At the r2SCAN level, monoclinic CuPdTeO6 [No. 15] (300 K) shows a single-grain lattice thermal conductivity κl (a axis, 100 nm grain) of 8.1 W m-1 K-1, a grain-interior phonon thermal conductivity parallel to b at 100 nm grain size of 8.5 W m-1 K-1 and an intragrain lattice thermal conductivity along c for a grain size of 100 nm of 4.0 W m-1 K-1.

According to r2SCAN, MnP4 [Cc] (at 300 K) has a single-grain lattice thermal conductivity κl (a axis, 100 nm grain) of 23 W m-1 K-1, a grain-interior phonon thermal conductivity parallel to b at 100 nm grain size of 18 W m-1 K-1 and an intragrain lattice thermal conductivity along c for a grain size of 100 nm of 17 W m-1 K-1.

At the r2SCAN+U+rVV10 level, rhombohedral CaMn3Cl8 [No. 166] (300 K) shows a single-grain lattice thermal conductivity κl (a axis, 100 nm grain) of 2.5 W m-1 K-1, a grain-interior phonon thermal conductivity parallel to b at 100 nm grain size of 2.5 W m-1 K-1 and an intragrain lattice thermal conductivity along c for a grain size of 100 nm of 0.61 W m-1 K-1.

At the r2SCAN+rVV10 level, orthorhombic KCuS [No. 62] (300 K) shows a single-grain lattice thermal conductivity κl (a axis, 100 nm grain) of 0.88 W m-1 K-1, a grain-interior phonon thermal conductivity parallel to b at 100 nm grain size of 2.3 W m-1 K-1 and an intragrain lattice thermal conductivity along c for a grain size of 100 nm of 0.90 W m-1 K-1.

At the r2SCAN level, rhombohedral Ag6TeO6 [No. 148] (300 K) shows a single-grain lattice thermal conductivity κl (a axis, 100 nm grain) of 1.3 W m-1 K-1, a grain-interior phonon thermal conductivity parallel to b at 100 nm grain size of 1.3 W m-1 K-1 and an intragrain lattice thermal conductivity along c for a grain size of 100 nm of 0.80 W m-1 K-1.

According to r2SCAN, tetragonal Na2PdH4 [No. 139] (300 K) has a single-grain lattice thermal conductivity κl (a axis, 100 nm grain) of 3.6 W m-1 K-1, a grain-interior phonon thermal conductivity parallel to b at 100 nm grain size of 3.6 W m-1 K-1 and an intragrain lattice thermal conductivity along c for a grain size of 100 nm of 2.7 W m-1 K-1.

According to r2SCAN, tetragonal PtVO4 [No. 109] (600 K) has a single-grain lattice thermal conductivity κl (a axis, 100 nm grain) of 5.8 W m-1 K-1, a grain-interior phonon thermal conductivity parallel to b at 100 nm grain size of 5.8 W m-1 K-1 and an intragrain lattice thermal conductivity along c for a grain size of 100 nm of 7.9 W m-1 K-1.

According to r2SCAN+rVV10, orthorhombic Ba2YInS5 [No. 36] (600 K) has a single-grain lattice thermal conductivity κl (a axis, 100 nm grain) of 1.6 W m-1 K-1, a grain-interior phonon thermal conductivity parallel to b at 100 nm grain size of 0.55 W m-1 K-1 and an intragrain lattice thermal conductivity along c for a grain size of 100 nm of 0.73 W m-1 K-1.

According to r2SCAN, trigonal CaNbSbO6 [No. 163] (300 K) has a single-grain lattice thermal conductivity κl (a axis, 100 nm grain) of 5.2 W m-1 K-1, a grain-interior phonon thermal conductivity parallel to b at 100 nm grain size of 5.2 W m-1 K-1 and an intragrain lattice thermal conductivity along c for a grain size of 100 nm of 2.5 W m-1 K-1.

According to r2SCAN+U, LiCoAsO4 [Pnma] (at 300 K) has a single-grain lattice thermal conductivity κl (a axis, 100 nm grain) of 1.5 W m-1 K-1, a grain-interior phonon thermal conductivity parallel to b at 100 nm grain size of 2.4 W m-1 K-1 and an intragrain lattice thermal conductivity along c for a grain size of 100 nm of 2.1 W m-1 K-1.

According to r2SCAN, monoclinic Ba6O5F [No. 12] (300 K) (remark: metallic, and in good metals electrons carry most of the heat; the lattice part leaves out scattering by electrons, so may be too high) has a single-grain lattice thermal conductivity κl (a axis, 100 nm grain) of 2.4 W m-1 K-1, a grain-interior phonon thermal conductivity parallel to b at 100 nm grain size of 2.2 W m-1 K-1 and an intragrain lattice thermal conductivity along c for a grain size of 100 nm of 2.4 W m-1 K-1.

At the r2SCAN level, olivine-type Na2ZnCl4 (300 K) shows a single-grain lattice thermal conductivity κl (a axis, 100 nm grain) of 0.64 W m-1 K-1, a grain-interior phonon thermal conductivity parallel to b at 100 nm grain size of 0.87 W m-1 K-1 and an intragrain lattice thermal conductivity along c for a grain size of 100 nm of 1.1 W m-1 K-1.

According to r2SCAN+rVV10, tetragonal Zn2SnSe4 [No. 82] (600 K) has a single-grain lattice thermal conductivity κl (a axis, 100 nm grain) of 2.1 W m-1 K-1, a grain-interior phonon thermal conductivity parallel to b at 100 nm grain size of 2.1 W m-1 K-1 and an intragrain lattice thermal conductivity along c for a grain size of 100 nm of 1.8 W m-1 K-1.

At the r2SCAN+U level, orthorhombic La2FeSbO7 [No. 74] (300 K) shows a single-grain lattice thermal conductivity κl (a axis, 100 nm grain) of 2.1 W m-1 K-1, a grain-interior phonon thermal conductivity parallel to b at 100 nm grain size of 2.4 W m-1 K-1 and an intragrain lattice thermal conductivity along c for a grain size of 100 nm of 2.1 W m-1 K-1.

According to r2SCAN+rVV10, tetragonal Al2Te5 [No. 87] (600 K) has a single-grain lattice thermal conductivity κl (a axis, 100 nm grain) of 0.93 W m-1 K-1, a grain-interior phonon thermal conductivity parallel to b at 100 nm grain size of 0.93 W m-1 K-1 and an intragrain lattice thermal conductivity along c for a grain size of 100 nm of 1.4 W m-1 K-1.

According to r2SCAN, Y3O4Br [Cmcm] (at 300 K) has a single-grain lattice thermal conductivity κl (a axis, 100 nm grain) of 6.2 W m-1 K-1, a grain-interior phonon thermal conductivity parallel to b at 100 nm grain size of 2.8 W m-1 K-1 and an intragrain lattice thermal conductivity along c for a grain size of 100 nm of 4.9 W m-1 K-1.

According to r2SCAN, CuScZrSe4 [Imma] (at 300 K) has a single-grain lattice thermal conductivity κl (a axis, 100 nm grain) of 2.4 W m-1 K-1, a grain-interior phonon thermal conductivity parallel to b at 100 nm grain size of 2.2 W m-1 K-1 and an intragrain lattice thermal conductivity along c for a grain size of 100 nm of 2.0 W m-1 K-1.

According to r2SCAN+rVV10, K2Mn3Te4 [Ibam] (at 300 K) has a single-grain lattice thermal conductivity κl (a axis, 100 nm grain) of 0.77 W m-1 K-1, a grain-interior phonon thermal conductivity parallel to b at 100 nm grain size of 0.77 W m-1 K-1 and an intragrain lattice thermal conductivity along c for a grain size of 100 nm of 0.47 W m-1 K-1.

According to r2SCAN+rVV10, triclinic PdAuF6 [No. 2] (300 K) has a single-grain lattice thermal conductivity κl (a axis, 100 nm grain) of 2.1 W m-1 K-1, a grain-interior phonon thermal conductivity parallel to b at 100 nm grain size of 1.9 W m-1 K-1 and an intragrain lattice thermal conductivity along c for a grain size of 100 nm of 3.4 W m-1 K-1.

According to r2SCAN+U, monoclinic Sr7Mn4O15 [No. 14] (300 K) has a single-grain lattice thermal conductivity κl (a axis, 100 nm grain) of 1.3 W m-1 K-1, a grain-interior phonon thermal conductivity parallel to b at 100 nm grain size of 1.5 W m-1 K-1 and an intragrain lattice thermal conductivity along c for a grain size of 100 nm of 1.6 W m-1 K-1.

According to r2SCAN+rVV10, monoclinic FeNbTe3 [No. 11] (300 K) has a single-grain lattice thermal conductivity κl (a axis, 100 nm grain) of 0.88 W m-1 K-1, a grain-interior phonon thermal conductivity parallel to b at 100 nm grain size of 5.3 W m-1 K-1 and an intragrain lattice thermal conductivity along c for a grain size of 100 nm of 2.7 W m-1 K-1.

At the r2SCAN+rVV10 level, AgCd2InSe4 [I-42m] (at 300 K) shows a single-grain lattice thermal conductivity κl (a axis, 100 nm grain) of 0.97 W m-1 K-1, a grain-interior phonon thermal conductivity parallel to b at 100 nm grain size of 0.97 W m-1 K-1 and an intragrain lattice thermal conductivity along c for a grain size of 100 nm of 1.0 W m-1 K-1.

According to r2SCAN, trigonal SrPdWO6 [No. 149] (300 K) has a single-grain lattice thermal conductivity κl (a axis, 100 nm grain) of 4.0 W m-1 K-1, a grain-interior phonon thermal conductivity parallel to b at 100 nm grain size of 4.0 W m-1 K-1 and an intragrain lattice thermal conductivity along c for a grain size of 100 nm of 2.2 W m-1 K-1.

According to r2SCAN, tetragonal Ba2HfZrN4 [No. 99] (600 K) has a single-grain lattice thermal conductivity κl (a axis, 100 nm grain) of 2.7 W m-1 K-1, a grain-interior phonon thermal conductivity parallel to b at 100 nm grain size of 2.7 W m-1 K-1 and an intragrain lattice thermal conductivity along c for a grain size of 100 nm of 1.6 W m-1 K-1.

At the r2SCAN level, trigonal ZnSnTeO6 [No. 150] (300 K) shows a single-grain lattice thermal conductivity κl (a axis, 100 nm grain) of 3.4 W m-1 K-1, a grain-interior phonon thermal conductivity parallel to b at 100 nm grain size of 3.4 W m-1 K-1 and an intragrain lattice thermal conductivity along c for a grain size of 100 nm of 3.6 W m-1 K-1.

According to r2SCAN, rhombohedral La2O3 [No. 167] (300 K) has a single-grain lattice thermal conductivity κl (a axis, 100 nm grain) of 3.8 W m-1 K-1, a grain-interior phonon thermal conductivity parallel to b at 100 nm grain size of 3.8 W m-1 K-1 and an intragrain lattice thermal conductivity along c for a grain size of 100 nm of 2.9 W m-1 K-1.

At the r2SCAN+rVV10 level, Ba5Te4Se [Immm] (at 300 K) shows a single-grain lattice thermal conductivity κl (a axis, 100 nm grain) of 3.3 W m-1 K-1, a grain-interior phonon thermal conductivity parallel to b at 100 nm grain size of 3.6 W m-1 K-1 and an intragrain lattice thermal conductivity along c for a grain size of 100 nm of 2.6 W m-1 K-1.

According to r2SCAN+U, VO2 [P-1] (at 300 K) has a single-grain lattice thermal conductivity κl (a axis, 100 nm grain) of 3.0 W m-1 K-1, a grain-interior phonon thermal conductivity parallel to b at 100 nm grain size of 4.1 W m-1 K-1 and an intragrain lattice thermal conductivity along c for a grain size of 100 nm of 3.5 W m-1 K-1.

At the r2SCAN level, orthorhombic BaCaAl4O8 [No. 44] (600 K) shows a single-grain lattice thermal conductivity κl (a axis, 100 nm grain) of 2.2 W m-1 K-1, a grain-interior phonon thermal conductivity parallel to b at 100 nm grain size of 2.4 W m-1 K-1 and an intragrain lattice thermal conductivity along c for a grain size of 100 nm of 2.2 W m-1 K-1.

At the r2SCAN+U level, monoclinic BaCr(AsO4)2 [No. 12] (300 K) shows a single-grain lattice thermal conductivity κl (a axis, 100 nm grain) of 1.9 W m-1 K-1, a grain-interior phonon thermal conductivity parallel to b at 100 nm grain size of 3.3 W m-1 K-1 and an intragrain lattice thermal conductivity along c for a grain size of 100 nm of 1.4 W m-1 K-1.

According to r2SCAN+rVV10, triclinic ScPSe2S2 [No. 2] (300 K) has a single-grain lattice thermal conductivity κl (a axis, 100 nm grain) of 2.5 W m-1 K-1, a grain-interior phonon thermal conductivity parallel to b at 100 nm grain size of 1.8 W m-1 K-1 and an intragrain lattice thermal conductivity along c for a grain size of 100 nm of 0.57 W m-1 K-1.

At the r2SCAN+U level, orthorhombic NdFeO3 (300 K) shows a single-grain lattice thermal conductivity κl (a axis, 100 nm grain) of 3.4 W m-1 K-1, a grain-interior phonon thermal conductivity parallel to b at 100 nm grain size of 4.2 W m-1 K-1 and an intragrain lattice thermal conductivity along c for a grain size of 100 nm of 3.9 W m-1 K-1.